Q: What does r2SCAN meta-GGA give for Au2NaAg5 (Cmmm, no. 65) (remark: doubtful: the cell and its end members may not have kept one structure)?
A: The excess enthalpy over a mechanical mixture of I4/mmm AuAg3 and I4/mmm AuNa3 is -7.317 meV per atom.